DFT results

Formula, Symmetry, System, Theory, Result
tetragonal SnSr₂Sb₄, P-4m2, recoil-free γ-ray resonance absorption by tin-119, r²SCAN+rVV10, Sn Mössbauer shift δ (w.r.t. CaSnO₃ or SnO₂) 1.92 mm/s; quadrupole splitting ΔEQ of Sn -0.01 mm/s; EFG tensor eigenvalue Vzz for Sn 0.179 ×10²¹ V/m²; EFG asymmetry parameter η at the Sn site 0.00
KSn2Br5, I4/mcm, 119Sn Mössbauer spectrum, r²SCAN+rVV10, Sn Mössbauer shift δ (w.r.t. CaSnO₃ or SnO₂) 3.96 mm/s; quadrupole splitting ΔEQ of Sn -1.07 mm/s; EFG tensor eigenvalue Vzz for Sn 12.1 ×10²¹ V/m²; EFG asymmetry parameter η at the Sn site 0.67
monoclinic SnSc₆Ge₂Se₃, C2/m, recoil-free γ-ray resonance absorption by tin-119, DFT (r2SCAN), Sn Mössbauer shift δ (w.r.t. CaSnO₃ or SnO₂) 2.00 mm/s; quadrupole splitting ΔEQ of Sn -0.75 mm/s; EFG tensor eigenvalue Vzz for Sn 8.45 ×10²¹ V/m²; EFG asymmetry parameter η at the Sn site 0.66
ZnGa14Sn, P4/mmm, 119Sn Mössbauer spectrum, DFT (r2SCAN), Sn Mössbauer shift δ (w.r.t. CaSnO₃ or SnO₂) 2.57 mm/s; quadrupole splitting ΔEQ of Sn -0.46 mm/s; EFG tensor eigenvalue Vzz for Sn 5.51 ×10²¹ V/m²; EFG asymmetry parameter η at the Sn site 0.00
Ruddlesden-Popper dibarium stannate, I4/mmm, recoil-free γ-ray resonance absorption by tin-119, DFT (r2SCAN), Sn Mössbauer shift δ (w.r.t. CaSnO₃ or SnO₂) 0.20 mm/s; quadrupole splitting ΔEQ of Sn 0.81 mm/s; EFG tensor eigenvalue Vzz for Sn -9.76 ×10²¹ V/m²; EFG asymmetry parameter η at the Sn site 0.00
rhombohedral Sn₂HgSr₄, R-3m, recoil-free γ-ray resonance absorption by tin-119, DFT (r2SCAN), Sn Mössbauer shift δ (w.r.t. CaSnO₃ or SnO₂) 1.88 mm/s; quadrupole splitting ΔEQ of Sn -0.06 mm/s; EFG tensor eigenvalue Vzz for Sn 0.78 ×10²¹ V/m²; EFG asymmetry parameter η at the Sn site 0.00
Ce2SnBr8, C2/m, 119Sn Mössbauer spectrum, r²SCAN+rVV10, Sn Mössbauer shift δ (w.r.t. CaSnO₃ or SnO₂) 4.23 mm/s; quadrupole splitting ΔEQ of Sn -0.52 mm/s; EFG tensor eigenvalue Vzz for Sn 6.21 ×10²¹ V/m²; EFG asymmetry parameter η at the Sn site 0.11
cubic Sn₄Rh₄Sr₃, I-43m, recoil-free γ-ray resonance absorption by tin-119, DFT (r2SCAN), Sn Mössbauer shift δ (w.r.t. CaSnO₃ or SnO₂) 1.82 mm/s; quadrupole splitting ΔEQ of Sn 1.42 mm/s; EFG tensor eigenvalue Vzz for Sn -17.1 ×10²¹ V/m²; EFG asymmetry parameter η at the Sn site 0.00
monoclinic Bi₆SnLa₂, C2/m, recoil-free γ-ray resonance absorption by tin-119, r²SCAN+rVV10, Sn Mössbauer shift δ (w.r.t. CaSnO₃ or SnO₂) 2.66 mm/s; quadrupole splitting ΔEQ of Sn -2.09 mm/s; EFG tensor eigenvalue Vzz for Sn 25.0 ×10²¹ V/m²; EFG asymmetry parameter η at the Sn site 0.25
SnAs2Po4, R-3m, 119Sn Mössbauer spectrum, r²SCAN+rVV10, Sn Mössbauer shift δ (w.r.t. CaSnO₃ or SnO₂) 3.14 mm/s; EFG asymmetry parameter η at the Sn site 0.00
MgZrRuSn, F-43m, 119Sn Mössbauer spectrum, DFT (r2SCAN), Sn Mössbauer shift δ (w.r.t. CaSnO₃ or SnO₂) 1.27 mm/s; quadrupole splitting ΔEQ of Sn 0.00 mm/s
tetragonal SnAu₂Ho₂, P4₂/mnm, recoil-free γ-ray resonance absorption by tin-119, DFT (r2SCAN), Sn Mössbauer shift δ (w.r.t. CaSnO₃ or SnO₂) 1.95 mm/s; quadrupole splitting ΔEQ of Sn -0.30 mm/s; EFG tensor eigenvalue Vzz for Sn 3.67 ×10²¹ V/m²; EFG asymmetry parameter η at the Sn site 0.00
cubic SnPu₃C, Pm-3m, recoil-free γ-ray resonance absorption by tin-119, DFT (r2SCAN), Sn Mössbauer shift δ (w.r.t. CaSnO₃ or SnO₂) 1.69 mm/s; quadrupole splitting ΔEQ of Sn 0.00 mm/s
tetragonal SnPd₆As, P4/mmm, recoil-free γ-ray resonance absorption by tin-119, DFT (r2SCAN), Sn Mössbauer shift δ (w.r.t. CaSnO₃ or SnO₂) 1.68 mm/s; quadrupole splitting ΔEQ of Sn 0.02 mm/s; EFG tensor eigenvalue Vzz for Sn -0.28 ×10²¹ V/m²; EFG asymmetry parameter η at the Sn site 0.00
rhombohedral AgSnS₂O₈, R-3, recoil-free γ-ray resonance absorption by tin-119, DFT (r2SCAN), Sn Mössbauer shift δ (w.r.t. CaSnO₃ or SnO₂) 2.60 mm/s; quadrupole splitting ΔEQ of Sn 0.15 mm/s; EFG tensor eigenvalue Vzz for Sn -1.77 ×10²¹ V/m²; EFG asymmetry parameter η at the Sn site 0.00
KSnBr3, Cmcm, 119Sn Mössbauer spectrum, r²SCAN+rVV10, Sn Mössbauer shift δ (w.r.t. CaSnO₃ or SnO₂) 4.23 mm/s; quadrupole splitting ΔEQ of Sn 0.19 mm/s; EFG tensor eigenvalue Vzz for Sn -2.15 ×10²¹ V/m²; EFG asymmetry parameter η at the Sn site 0.59
Y6SnGe2Se3, C2/m, 119Sn Mössbauer spectrum, r²SCAN+rVV10, Sn Mössbauer shift δ (w.r.t. CaSnO₃ or SnO₂) 1.96 mm/s; quadrupole splitting ΔEQ of Sn -0.58 mm/s; EFG tensor eigenvalue Vzz for Sn 6.92 ×10²¹ V/m²; EFG asymmetry parameter η at the Sn site 0.28
monoclinic SnPbKCl₅, C2/c, recoil-free γ-ray resonance absorption by tin-119, r²SCAN+rVV10, Sn Mössbauer shift δ (w.r.t. CaSnO₃ or SnO₂) 3.94 mm/s; quadrupole splitting ΔEQ of Sn 0.81 mm/s; EFG tensor eigenvalue Vzz for Sn -9.47 ×10²¹ V/m²; EFG asymmetry parameter η at the Sn site 0.40
monoclinic SnAg₂Te₂, Pm, recoil-free γ-ray resonance absorption by tin-119, r²SCAN+rVV10, Sn Mössbauer shift δ (w.r.t. CaSnO₃ or SnO₂) 3.55 mm/s; quadrupole splitting ΔEQ of Sn 0.61 mm/s; EFG tensor eigenvalue Vzz for Sn -7.33 ×10²¹ V/m²; EFG asymmetry parameter η at the Sn site 0.25
trigonal SnGa₂F₈, P-3m1, recoil-free γ-ray resonance absorption by tin-119, DFT (r2SCAN), Sn Mössbauer shift δ (w.r.t. CaSnO₃ or SnO₂) 4.53 mm/s; quadrupole splitting ΔEQ of Sn -0.65 mm/s; EFG tensor eigenvalue Vzz for Sn 7.86 ×10²¹ V/m²; EFG asymmetry parameter η at the Sn site 0.00
BaPt2SnBi, P21/m, 119Sn Mössbauer spectrum, r²SCAN+rVV10, Sn Mössbauer shift δ (w.r.t. CaSnO₃ or SnO₂) 1.77 mm/s; quadrupole splitting ΔEQ of Sn 0.79 mm/s; EFG tensor eigenvalue Vzz for Sn -9.35 ×10²¹ V/m²; EFG asymmetry parameter η at the Sn site 0.29
hexagonal Sn₃GaZr₅, P6₃/mcm, recoil-free γ-ray resonance absorption by tin-119, DFT (r2SCAN), Sn Mössbauer shift δ (w.r.t. CaSnO₃ or SnO₂) 1.69 mm/s; quadrupole splitting ΔEQ of Sn 0.82 mm/s; EFG tensor eigenvalue Vzz for Sn -8.99 ×10²¹ V/m²; EFG asymmetry parameter η at the Sn site 0.77
monoclinic Sn₂BaTl₂Se₄, C2/m, recoil-free γ-ray resonance absorption by tin-119, r²SCAN+rVV10, Sn Mössbauer shift δ (w.r.t. CaSnO₃ or SnO₂) 2.71 mm/s; quadrupole splitting ΔEQ of Sn 0.82 mm/s; EFG tensor eigenvalue Vzz for Sn -9.90 ×10²¹ V/m²; EFG asymmetry parameter η at the Sn site 0.01
ZnIn2SnF6, R-3, 119Sn Mössbauer spectrum, DFT (r2SCAN), Sn Mössbauer shift δ (w.r.t. CaSnO₃ or SnO₂) 4.37 mm/s; quadrupole splitting ΔEQ of Sn 1.29 mm/s; EFG tensor eigenvalue Vzz for Sn -15.6 ×10²¹ V/m²; EFG asymmetry parameter η at the Sn site 0.00
monoclinic SnAu₇, C2/m, recoil-free γ-ray resonance absorption by tin-119, DFT (r2SCAN), Sn Mössbauer shift δ (w.r.t. CaSnO₃ or SnO₂) 2.27 mm/s; quadrupole splitting ΔEQ of Sn -0.19 mm/s; EFG tensor eigenvalue Vzz for Sn 2.15 ×10²¹ V/m²; EFG asymmetry parameter η at the Sn site 0.75
Sr7SnP6, Ibam, 119Sn Mössbauer spectrum, r²SCAN+rVV10, Sn Mössbauer shift δ (w.r.t. CaSnO₃ or SnO₂) 1.44 mm/s; quadrupole splitting ΔEQ of Sn -0.72 mm/s; EFG tensor eigenvalue Vzz for Sn 8.61 ×10²¹ V/m²; EFG asymmetry parameter η at the Sn site 0.29
hexagonal Sn₃Th₅, P6₃/mcm, recoil-free γ-ray resonance absorption by tin-119, DFT (r2SCAN), Sn Mössbauer shift δ (w.r.t. CaSnO₃ or SnO₂) 1.81 mm/s; quadrupole splitting ΔEQ of Sn 0.63 mm/s; EFG tensor eigenvalue Vzz for Sn -6.78 ×10²¹ V/m²; EFG asymmetry parameter η at the Sn site 0.90
rhombohedral SnInRhSr, R3m, recoil-free γ-ray resonance absorption by tin-119, DFT (r2SCAN), Sn Mössbauer shift δ (w.r.t. CaSnO₃ or SnO₂) 1.88 mm/s; quadrupole splitting ΔEQ of Sn -0.58 mm/s; EFG tensor eigenvalue Vzz for Sn 6.94 ×10²¹ V/m²; EFG asymmetry parameter η at the Sn site 0.00
tetragonal SnCu₂Zr₂, P4/mbm, recoil-free γ-ray resonance absorption by tin-119, DFT (r2SCAN), Sn Mössbauer shift δ (w.r.t. CaSnO₃ or SnO₂) 1.45 mm/s; quadrupole splitting ΔEQ of Sn -0.16 mm/s; EFG tensor eigenvalue Vzz for Sn 1.95 ×10²¹ V/m²; EFG asymmetry parameter η at the Sn site 0.00
monoclinic SnSr₅Te₆, C2/m, recoil-free γ-ray resonance absorption by tin-119, r²SCAN+rVV10, Sn Mössbauer shift δ (w.r.t. CaSnO₃ or SnO₂) 3.86 mm/s; quadrupole splitting ΔEQ of Sn 0.02 mm/s; EFG tensor eigenvalue Vzz for Sn -0.192 ×10²¹ V/m²; EFG asymmetry parameter η at the Sn site 0.24
Mn2Ni5Sn, Pbam, 119Sn Mössbauer spectrum, DFT (r2SCAN), Sn Mössbauer shift δ (w.r.t. CaSnO₃ or SnO₂) 1.44 mm/s; quadrupole splitting ΔEQ of Sn 0.14 mm/s; EFG tensor eigenvalue Vzz for Sn -1.69 ×10²¹ V/m²; EFG asymmetry parameter η at the Sn site 0.32
tetragonal SnFe₂MnN, P4/mmm, recoil-free γ-ray resonance absorption by tin-119, DFT (r2SCAN), Sn Mössbauer shift δ (w.r.t. CaSnO₃ or SnO₂) 1.72 mm/s; quadrupole splitting ΔEQ of Sn -0.47 mm/s; EFG tensor eigenvalue Vzz for Sn 5.68 ×10²¹ V/m²; EFG asymmetry parameter η at the Sn site 0.00